{"formula": "Ba3Fe3N5", "sg": "P-1", "case": "(100) surface", "xc": "r2SCAN", "remark": "on (100), next to Ba and Fe, at a higher saddle than the lowest, with the bond at 1.67 Å", "TS energy for H2 bond scission calculated with the r2SCAN meta-GGA [eV]": 0.83}